Computed values

When NaAgPtBr6 (#149) is calculated with HSE06 hybrid DFT, the unit-cell volume is 276.1 Å³ and the number of formula units Z is 1.

When Fe3SnSi (#166) is calculated with r2SCAN meta-GGA, the conventional cell volume (hexagonal axes, Z = 6) is 439.2 Å³.

When In2AlAs3 (#8) is calculated with DFT (PBEsol), the unit cell volume (Z = 2) is 261.5 Å³.

We ran r2SCAN meta-GGA on KTaF6 (Fm-3m) and found that its unit-cell volume is 747.5 Å³ and its number of formula units Z is 4.